{"compound": "Sc4Ir2ZnGa", "space_group": "R-3m", "method": "r2SCAN", "scandium 3d density of states at the Fermi energy per eV per scandium atom": 0.46, "iridium 5d density of states at the Fermi energy per eV per iridium atom": 0.28, "zinc 3d density of states at the Fermi energy per eV per zinc atom": 0.012, "gallium 4s density of states at the Fermi energy per eV per gallium atom": 0.046, "gallium 4p density of states at the Fermi energy per eV per gallium atom": 0.22}